First-principles data

orthorhombic BeSiN2 | AM05 | unit cell volume: 133.6 Å³ | number of formula units Z: 4
LiYTeSe (space group R3m, #160) | r2SCAN | unit cell volume (hexagonal axes, Z = 3): 312.0 Å³ | volume per atom: 26.00 Å³